DFT results

When NiGe64 (R-3m) is calculated with r²SCAN, the volume is 22.6 Å³ per atom.
When Fe2Ni7 (P-62m) (+2.4% biaxial strain in the (10-10) plane) is calculated with GGA-PBEsol, the volume is 10.9 Å³ per atom.